DFT results

We ran r²SCAN+rVV10 on cubic BaPtAs and found that its cell volume is 304.6 Å³ and its number of atoms in the cell is 12.